{"compound": "bixbyite In2O3", "space_group": "Ia-3", "system": "C on O's site next to Zn on In's site", "method": "HSE06", "metastable (4+/3+) charge transition level above the VBM [eV]": 0.49, "metastable (4+/3+) charge transition level below the CBM [eV]": 2.11}
{"compound": "Zr2Ru3OsSi2", "space_group": "R3m", "method": "r2SCAN", "magnetization M [μB/atom]": 0.0}
{"compound": "orthorhombic Ba2PdCuAl4", "space_group": "Amm2, No. 38", "method": "r2SCAN", "remark": "metallic, and in good metals electrons carry most of the heat", "ratio of bulk modulus to shear modulus": 1.69, "longitudinal wave speed cL [km s⁻¹]": 4.43, "vt [km s⁻¹]": 2.55, "mean sound velocity vm [km s⁻¹]": 2.83, "Debye temperature TD [K]": 291, "glass limit of κ_lat [W m-1 K-1]": 0.63}
{"compound": "rhombohedral RbCo2CrCl8", "space_group": "R-3, No. 148", "method": "r2SCAN+U+rVV10", "valence band effective density of states Nv at 300 K [per cm³]": 5.1e+20, "splitting between the top valence band and the next same-spin band [eV]": 0.00, "energy distance to the opposite-spin VBM [eV]": 0.08}
{"compound": "tetragonal CuAuAl2S4", "space_group": "I-42m, No. 121", "method": "r2SCAN", "average on-site harmonic force constant for copper [N/m]": 61, "average on-site harmonic force constant for gold [N/m]": 33, "average on-site harmonic force constant for aluminum [N/m]": 185, "average on-site harmonic force constant for sulfur [N/m]": 163}
{"compound": "Ta8Nb3", "space_group": "C2/m", "method": "r2SCAN", "lightness in the CIE L*a*b* color space": 71, "color coordinate a*": 7, "b* (CIELAB color)": -4, "chroma (C*ab)": 8}
{"compound": "orthorhombic CrFeCoRu", "space_group": "Pmm2, No. 25", "system": "4/4 superlattice", "method": "PBEsol", "remark": "doubtful", "cell volume per atom [Å³/atom]": 11}
{"compound": "tetragonal TaVO5", "space_group": "P4/n, No. 85", "system": "electrons in the conduction band", "method": "r2SCAN + SOC", "S (600 K, doping 1e+18 cm⁻³) [μV/K]": -664, "S (600 K, doping 1e+19 cm⁻³) [μV/K]": -466, "S (600 K, doping 1e+20 cm⁻³) [μV/K]": -271, "S (600 K, doping 1e+21 cm⁻³) [μV/K]": -95}
{"compound": "trigonal Fr3Sn2Br9", "space_group": "P-3m1, No. 164", "method": "r2SCAN+rVV10", "absorptive part of the interband relative permittivity at 3 eV": 0.50, "absorptive part of the interband relative permittivity at 5 eV": 1.3}
{"compound": "cubic Ni20AlB14", "space_group": "Fm-3m, No. 225", "method": "r2SCAN", "remark": "metallic, and in good metals electrons carry most of the heat", "ratio of bulk modulus to shear modulus": 2.56, "longitudinal wave speed cL [km s⁻¹]": 7.36, "vt [km s⁻¹]": 3.73, "mean sound velocity vm [km s⁻¹]": 4.18, "Debye temperature TD [K]": 610, "glass limit of κ_lat [W m-1 K-1]": 2.0}
{"compound": "CaAu2Zn2", "space_group": "I4/mmm", "method": "r2SCAN", "formation energy [eV per atom]": -0.5}
{"compound": "tetragonal Sr2ZnGe2OS6", "space_group": "P-421m, No. 113", "method": "r2SCAN", "E above hull [meV atom⁻¹]": 0.0, "E_coh per atom [eV per atom]": 4.23, "density ρ [g/cm³]": 3.57, "measured": "density 3.61 g/cm³ (tetragonal, experimental density)"}
{"compound": "tetragonal strontium magnesium tungstate (100)", "method": "r2SCAN", "surface ionization energy [eV]": 6.0}
{"compound": "CoU2S5", "space_group": "C2/c", "method": "r2SCAN", "stiffness coefficient c44 [GPa]": 50.0, "stiffness coefficient c55 [GPa]": 55.8, "stiffness coefficient c66 [GPa]": 33.1, "stiffness coefficient c15 [GPa]": 7.6, "stiffness coefficient c25 [GPa]": 7.2, "stiffness coefficient c35 [GPa]": 17.3}
{"compound": "Pm-3m TaIr3(100) on Im-3m Fe(100)", "method": "r2SCAN+rVV10", "work of separation [J/m²]": 6.29, "minimum distance across the interface d_min [angstrom]": 2.57, "work function of TaIr3 minus that of Fe [eV]": 1.30}
{"compound": "hexagonal Zr2NbB6", "space_group": "P6/mmm, No. 191", "method": "r2SCAN", "450 nm reflectance [%]": 49, "550 nm reflectance [%]": 50, "633 nm reflectance [%]": 49, "650 nm reflectance [%]": 49}
{"compound": "orthorhombic Ca2CuAu", "space_group": "Cmmm, No. 65", "method": "vdW-DF3-opt1", "cell volume per atom [Å³/atom]": 22}
{"compound": "SrAg2GeSe2S2", "space_group": "C2", "system": "electrons", "method": "HSE06 + SOC", "maximum PF/τ at 300 K with a Seebeck coefficient of at least 100 μV/K in magnitude [×10¹⁰ W/(m K² s)]": 2.5, "maximum PF/τ at 600 K with a Seebeck coefficient of at least 100 μV/K in magnitude [×10¹⁰ W/(m K² s)]": 12, "maximum PF/τ at 900 K with a Seebeck coefficient of at least 100 μV/K in magnitude [×10¹⁰ W/(m K² s)]": 29}
{"compound": "orthorhombic strontium titanium trioxide", "space_group": "Imma, No. 74", "system": "La at the Sr position", "method": "HSE06", "remark": "By its imaginary polar vibration the perfect crystal would distort at 0 K, and these numbers are for the undistorted form", "(+/0) charge transition level above the VBM [eV]": 3.38, "(+/0) charge transition level below the CBM [eV]": 0.00}
{"compound": "tetragonal PdCo8", "space_group": "I4/mmm, No. 139", "system": "+3% equibiaxial strain in (001)", "method": "HSE06", "remark": "doubtful: it relaxed to a cell whose proportions differ from the given one's by over 8%", "calculated band gap [eV]": 0.0}
{"compound": "orthorhombic La2Ag3Ga5", "space_group": "Ibam, No. 72", "method": "r2SCAN", "bare intraband plasma frequency ħω_p [eV]": 3.79, "minimum principal-axis bare plasma energy ħω_p,min [eV]": 3.42, "lowest plasmon frequency [eV]": 12.55, "LSPR quality factor −ε′/ε″ (λ = 633 nm)": 0.18, "solar absorptance αs (opaque) [%]": 39, "visible light transmittance of a 10 nm film [%]": 27}
{"compound": "tetragonal AgInGeTe4", "space_group": "I-4, No. 82", "system": "Te-site vacancy, Δμ at the growth limit of lowest defect ΔHf", "method": "r2SCAN+rVV10 with HSE06 band edges", "formation energy with the Fermi level at midgap [eV]": 1.57}
{"compound": "trigonal CsKNa2Te2", "space_group": "P-3m1, No. 164", "method": "MS-PBEl", "calculated smallest valence-to-conduction band gap at the same k-point [eV]": 2.676}
{"compound": "Hf2SnPtTe8", "space_group": "P3m1", "method": "LDA", "density of electronic states g(E) within roughly 0.4 eV on either side of the Fermi level [states/eV per atom]": 0.344}
{"compound": "monoclinic La2Au2Zn", "space_group": "C2/m, No. 12", "method": "r2SCAN", "cell volume per atom [Å³/atom]": 25}
{"compound": "TiTa2Nb6", "space_group": "C2/m", "method": "r2SCAN", "absorptive part of the interband relative permittivity at 3 eV": 18, "absorptive part of the interband relative permittivity at 5 eV": 20}
{"compound": "monoclinic calcium metaborate", "space_group": "P21/c, No. 14", "method": "HSE06", "calculated lowest direct bandgap [eV]": 8.49}
{"compound": "cubic MgYAuCu (110)", "space_group": "F-43m, No. 216", "system": "9.5 Å thick layer", "method": "HSE06", "vacuum work function [eV]": 3.1}
{"compound": "monoclinic Sr2YBiO6", "space_group": "P21/c, No. 14", "method": "r2SCAN", "cell volume per atom [Å³/atom]": 15}
{"compound": "rhombohedral KSmSe2", "space_group": "R-3m, No. 166", "method": "r2SCAN+rVV10", "E(VB) − E(VB−1) [eV]": 0.00}
{"compound": "BiMnO3", "space_group": "P21/c", "method": "r2SCAN+U", "maximum local moment m_max [Bohr magnetons]": 4.00, "saturation magnetic polarisation Js [T]": 0.77, "min(E_non-FM) − EFM [meV per magnetic atom]": 56, "measured": "BiMnO3 (monoclinic perovskite, C2): ordered moment 3.2 μB (for Mn, 20 K, neutron powder diffraction); BiMnO3 (phase not stated): saturation moment per atom 0.72 μB (polycrystal, bulk)"}
{"compound": "triclinic CaBi2F12", "space_group": "P-1, No. 2", "system": "hole carriers", "method": "r2SCAN + SOC", "remark": "The holes are so heavy that they may hop rather than move in bands, which the calculation assumes", "peak τ-scaled power factor σS²/τ at 300 K [×10¹⁰ W/(m K² s)]": 5.0}